Simulation summary

Pt5HfSb (P4/mmm), 121Sb Mössbauer spectrum; r2SCAN; δIS (Sb, rel. to InSb): 1.88 mm/s; eQV_zz(Sb): 0.37 mm/s; electric field gradient Vzz at Sb: -0.85 ×10²¹ V/m²; ηQ(Sb): 0.00
Sn3Ir4La2Sb (P-4m2), 121Sb Mössbauer spectrum; r2SCAN; δIS (Sb, rel. to InSb): 2.20 mm/s; eQV_zz(Sb): 4.01 mm/s; electric field gradient Vzz at Sb: -9.14 ×10²¹ V/m²; ηQ(Sb): 0.00
V4SbS8 (F-43m), 121Sb Mössbauer spectrum; r2SCAN; δIS (Sb, rel. to InSb): -4.51 mm/s; eQV_zz(Sb): 0.00 mm/s